formula; space group; method; result
orthorhombic MgHf3Pt2; Pmc2_1; DFT (r2SCAN); ρλ product along the least favorable axis 39.6 ×10⁻¹⁶ Ω m²
trigonal CmCuZnP2; P3m1; DFT (r2SCAN); "ρλ product along the least favorable axis 263 ×10⁻¹⁶ Ω m²; spin polarisation of the current 100 %"
hexagonal ordered Mg0.7Zn0.3; P6_3mc; DFT (r2SCAN); ρλ product along the least favorable axis 19.1 ×10⁻¹⁶ Ω m²
orthorhombic Sc6Co5Ru; Immm; DFT (r2SCAN); ρλ product along the least favorable axis 46.5 ×10⁻¹⁶ Ω m²
tetragonal VMnCo2; P4/mmm; DFT (r2SCAN); "ρλ product along the least favorable axis 14.5 ×10⁻¹⁶ Ω m²; spin polarisation of the current -45 %"
YFeSi3; I4mm; DFT (r2SCAN); ρλ product along the least favorable axis 21.6 ×10⁻¹⁶ Ω m²
tetragonal ScPd2In4; P4/mmm; DFT (r2SCAN); ρλ product along the least favorable axis 21.5 ×10⁻¹⁶ Ω m²
orthorhombic MnCu6Zn5; Immm; DFT (r2SCAN); "ρλ product along the least favorable axis 11.6 ×10⁻¹⁶ Ω m²; spin polarisation of the current 39 %"